Computed values

According to PBEsol, W [Im-3m, cubic] (+0.5% uniaxial strain along [111]) has a bulk resistivity × MFP, basal plane of 7.894 10⁻¹⁶ Ω m², a product of resistivity and electron mean free path along the c direction of 7.990 10⁻¹⁶ Ω m², a strain-induced change in total energy of 0.428 meV atom⁻¹ and a uniaxial stress σ (positive in tension) of 1.821 GPa. According to r²SCAN, CuAu₂Zn [P4mm, tetragonal] has a bulk resistivity × MFP, basal plane of 8.720 10⁻¹⁶ Ω m² and a product of resistivity and electron mean free path along the c direction of 9.876 10⁻¹⁶ Ω m².